Task: estimate the r2SCAN result for Ba2HoCu4O8 (space group Cmmm).
Answer: O 2p PDOS per atom integrated over occupied states 5.1 and barycentre of the filled part of the O 2p band referenced to the Fermi energy -3.20 eV

Q: What does r2SCAN give for hexagonal VNiAs (space group P-62m, no. 189)?
A: The V 3d PDOS per atom integrated over occupied states is 4.0, the barycentre of the filled part of the V 3d band referenced to the Fermi energy is -2.00 eV, the Ni 3d PDOS per atom integrated over occupied states is 8.9, the barycentre of the filled part of the Ni 3d band referenced to the Fermi energy is -2.47 eV, the As 4s PDOS per atom integrated over occupied states is 1.6 and the barycentre of the filled part of the As 4s band referenced to the Fermi energy is -12.86 eV.

Q: What does r2SCAN+U give for orthorhombic NaFeTiO4 (space group Pmc21, no. 26)?
A: The Fe 3d PDOS per atom integrated over occupied states is 5.6, the DOS-weighted average of E − E_VBM over occupied Fe 3d states is -5.89 eV, the Ti 3d PDOS per atom integrated over occupied states is 1.9, the DOS-weighted average of E − E_VBM over occupied Ti 3d states is -3.71 eV, the O 2p PDOS per atom integrated over occupied states is 5.1 and the DOS-weighted average of E − E_VBM over occupied O 2p states is -2.89 eV.

Q: What does r2SCAN give for orthorhombic Ti2NbGe6 (space group C222, no. 21)?
A: The Ti 3d PDOS per atom integrated over occupied states is 3.0, the barycentre of the filled part of the Ti 3d band referenced to the Fermi energy is -1.64 eV, the Nb 4d PDOS per atom integrated over occupied states is 4.5, the barycentre of the filled part of the Nb 4d band referenced to the Fermi energy is -2.38 eV, the Ge 4s PDOS per atom integrated over occupied states is 1.4 and the barycentre of the filled part of the Ge 4s band referenced to the Fermi energy is -8.42 eV.

Task: estimate the r2SCAN result for monoclinic La3Ir2Cu4 (space group C2/m, no. 12).
Answer: La 5d PDOS per atom integrated over occupied states 2.2, barycentre of the filled part of the La 5d band referenced to the Fermi energy -2.72 eV, La 4f PDOS per atom integrated over occupied states 0.2, barycentre of the filled part of the La 4f band referenced to the Fermi energy -2.08 eV, Ir 5d PDOS per atom integrated over occupied states 8.2 and barycentre of the filled part of the Ir 5d band referenced to the Fermi energy -2.40 eV

Task: estimate the r2SCAN result for monoclinic La5RuPt2 (space group C2/m, no. 12).
Answer: Pt 5d PDOS per atom integrated over occupied states 8.9 and barycentre of the filled part of the Pt 5d band referenced to the Fermi energy -3.79 eV

Q: What does r2SCAN give for cubic ZrAuZn2 (space group F-43m, no. 216)?
A: The Zr 4d PDOS per atom integrated over occupied states is 3.7, the barycentre of the filled part of the Zr 4d band referenced to the Fermi energy is -2.92 eV, the Au 5d PDOS per atom integrated over occupied states is 9.6, the barycentre of the filled part of the Au 5d band referenced to the Fermi energy is -5.80 eV, the Zn 3d PDOS per atom integrated over occupied states is 10 and the barycentre of the filled part of the Zn 3d band referenced to the Fermi energy is -7.97 eV.

Task: estimate the r2SCAN+rVV10 result for Ba2Au2Sb (space group C2/m).
Answer: Sb 5p PDOS per atom integrated over occupied states 4.5 and barycentre of the filled part of the Sb 5p band referenced to the Fermi energy -2.18 eV

Q: What does r2SCAN give for orthorhombic BaPdIn2 (space group Cmcm, no. 63)?
A: The Ba 5p PDOS per atom integrated over occupied states is 5.9, the barycentre of the filled part of the Ba 5p band referenced to the Fermi energy is -14.00 eV, the Pd 4d PDOS per atom integrated over occupied states is 9.4, the barycentre of the filled part of the Pd 4d band referenced to the Fermi energy is -3.08 eV, the In 5s PDOS per atom integrated over occupied states is 1.3 and the barycentre of the filled part of the In 5s band referenced to the Fermi energy is -5.46 eV.

Task: estimate the r2SCAN result for orthorhombic Ta2CuSi (space group Amm2, no. 38).
Answer: Ta 5d PDOS per atom integrated over occupied states 4.2, barycentre of the filled part of the Ta 5d band referenced to the Fermi energy -2.40 eV, Cu 3d PDOS per atom integrated over occupied states 9.6, barycentre of the filled part of the Cu 3d band referenced to the Fermi energy -4.12 eV, Si 3p PDOS per atom integrated over occupied states 3.1 and barycentre of the filled part of the Si 3p band referenced to the Fermi energy -3.99 eV

Task: estimate the r2SCAN+rVV10 result for monoclinic B8S16 (space group P21/c, no. 14).
Answer: B 2p PDOS per atom integrated over occupied states 2.3, S 3p PDOS per atom integrated over occupied states 4.2 and DOS-weighted average of E − E_VBM over occupied S 3p states -3.42 eV

Q: What does r2SCAN give for orthorhombic FeCo6Rh (space group Amm2, no. 38)?
A: The Fe 3d PDOS per atom integrated over occupied states is 6.6, the barycentre of the filled part of the Fe 3d band referenced to the Fermi energy is -3.14 eV, the Co 3d PDOS per atom integrated over occupied states is 7.7, the barycentre of the filled part of the Co 3d band referenced to the Fermi energy is -2.84 eV, the Rh 4d PDOS per atom integrated over occupied states is 8.4 and the barycentre of the filled part of the Rh 4d band referenced to the Fermi energy is -3.22 eV.

Task: estimate the r2SCAN result for hexagonal LaCu6Ga4 (space group P-6m2, no. 187).
Answer: Ga 4s PDOS per atom integrated over occupied states 1.3, barycentre of the filled part of the Ga 4s band referenced to the Fermi energy -6.66 eV, Ga 4p PDOS per atom integrated over occupied states 2.6 and barycentre of the filled part of the Ga 4p band referenced to the Fermi energy -3.28 eV

Q: What does r2SCAN give for monoclinic LaCrO4Cl (space group C2/m, no. 12)?
A: The Cl 3p PDOS per atom integrated over occupied states is 5.4, the DOS-weighted average of E − E_VBM over occupied Cl 3p states is -0.89 eV, the O 2p PDOS per atom integrated over occupied states is 4.6 and the DOS-weighted average of E − E_VBM over occupied O 2p states is -2.87 eV.

Task: estimate the r2SCAN result for rhombohedral K2Zn(SeO3)2 (space group R-3m, no. 166).
Answer: O 2p PDOS per atom integrated over occupied states 5.0 and DOS-weighted average of E − E_VBM over occupied O 2p states -2.34 eV

Task: estimate the r2SCAN result for NiCu9Au2 (space group P-1).
Answer: Ni 3d PDOS per atom integrated over occupied states 9.0, barycentre of the filled part of the Ni 3d band referenced to the Fermi energy -1.34 eV, Cu 3d PDOS per atom integrated over occupied states 9.8, barycentre of the filled part of the Cu 3d band referenced to the Fermi energy -2.82 eV, Au 5d PDOS per atom integrated over occupied states 9.7 and barycentre of the filled part of the Au 5d band referenced to the Fermi energy -5.23 eV